{"compound": "Zn₂AsN₃", "space_group": "Cmc2₁, No. 36", "method": "PBEsol", "hole mass (harmonic mean over directions) [m_e]": 0.916, "shear modulus (Hill average) [GPa]": 84.52, "Young's modulus (Hill average) [GPa]": 216.8, "highest zone-centre vibration of the computed cell [cm⁻¹]": 790.1, "Poisson's ratio (Hill average)": 0.282, "longitudinal speed of sound in a polycrystal [km/s]": 6.817}
{"compound": "AlCrLu₂O₆", "space_group": "P4/mmm, No. 123", "method": "PBEsol", "remark": "not the ground state", "hole mass (harmonic mean over directions) [m_e]": 1.369, "shear modulus (Hill average) [GPa]": 112.9, "Young's modulus (Hill average) [GPa]": 288.4, "elastic constant C11 [GPa]": 365.1, "elastic constant C12 [GPa]": 181.2, "elastic constant C13 [GPa]": 101.1}
{"compound": "C₅H₈Te₃", "space_group": "C2/c, No. 15", "method": "LDA", "hole mass (harmonic mean over directions) [m_e]": 1.412}
{"compound": "Be₂Cd₃S₄Te", "space_group": "R3m, No. 160", "method": "TM", "hole mass (harmonic mean over directions) [m_e]": 0.401}